Crystal  Symmetry  Case  Functional  Remark  Result
UCo4B  P6/mmm  -  DFT (r2SCAN)  -  magnetic polarization J 0.22 T; electron spin polarisation at εF -61 %
Y6O  Pnma  -  DFT (r2SCAN)  -  E_f -0.85 eV per atom
L12 TiPd₃  #221  -  MEAM (force field)  -  lowest q = 0 optical phonon frequency ν_opt (minus sign if imaginary) 133.0 cm^-1
nadorite (PbSbO₂Cl)  -  -  DFT (r2SCAN)  without LO-TO splitting  top zone-centre optical mode 579 cm^-1
Rh5 Zn6  #71  -  DFT (r2SCAN)  -  energy width ΔE of the hyperbolic window 0.00 eV; interband ε2 averaged over 800–2500 nm 32
Co1 Ni1 Si1  #62  -  DFT (r2SCAN)  -  electronic density of states at the Fermi level N(EF) 0.53 per eV per atom
junction between Hg₀.₅₆₂₅Cd₀.₄₃₇₅S and Hg₀.₂₅Mg₀.₇₅Se grown on InP(001)  -  -  HSE06 + SOC  -  conduction-band edge of the second layer above that of the first layer 0.988 eV; valence-band edge of the first layer above that of the second layer 0.133 eV; calculated band gap Eg of the first layer 1.044 eV; calculated band gap Eg of the second layer 2.165 eV
Ti2Ta2NbB6  Cmmm  -  DFT (r2SCAN)  -  Ti-site Vzz -1.11 ×10²¹ V/m²; quadrupole asymmetry parameter for titanium 0.72; magnitude of CQ(Ti) 6.64 MHz; maximum titanium nuclear quadrupole resonance (NQR) frequency 1.34 MHz; Ta-site Vzz 8.58 ×10²¹ V/m²; quadrupole asymmetry parameter for tantalum 0.44
Rh2 Sc1 Sn1  #139  -  DFT (r2SCAN)  -  400–700 nm absorption cross section per volume of a sphere in water in the small-particle limit 15 μm²/μm³; 700–1350 nm absorption cross section per volume of a sphere in water in the small-particle limit 4.7 μm²/μm³
Ca1 P2 Sr1 Zn1  #36  -  DFT (r2SCAN)  signs depend on the cell's orientation  piezoelectric strain constant d15 3.1 pC/N; piezoelectric strain constant d24 -24.7 pC/N; piezoelectric strain constant d31 3.3 pC/N; piezoelectric strain constant d32 -22.5 pC/N; piezoelectric strain constant d33 11.6 pC/N
Pb1 Sc2  #129  -  DFT (PBEsol)  -  E_f -0.45 eV per atom
Bi3 Cl5 O10 Te4  #12  -  r2SCAN+rVV10 shifted to the HSE06 gap  -  RI (long-wavelength limit) 2.23; optical permittivity ε_opt 4.99; refractive index at a wavelength of 589 nm 2.33; birefringence in the long-wavelength limit 0.143; Δn at 589 nm 0.166; reciprocal dispersive power 18
Al12 Ni7 Y2  #174  -  DFT (r2SCAN)  -  C11 183 GPa; C12 110 GPa; C13 77.2 GPa; C33 248 GPa; C44 72.9 GPa
Ba2SiSe4  P21/m  interstitial Si  r2SCAN+rVV10 with HSE06 band edges  -  trap level Et − Ev (-1/-2) 2.62 eV; trap depth Ec − Et (-1/-2) 0.63 eV
Ru2 Sn1 Ti1  #123  -  DFT (r2SCAN)  -  mean net atomic charge of Ru from Bader analysis -0.99 e; mean net atomic charge of Ti from Bader analysis 1.49 e; mean net atomic charge of Sn from Bader analysis 0.49 e
Al2 Ru1 Sc2 Ti1  #107  -  SevenNet-0 (machine-learned potential)  doubtful: it relaxed to a cell whose proportions differ from the given one's by over 8%  compression modulus 96 GPa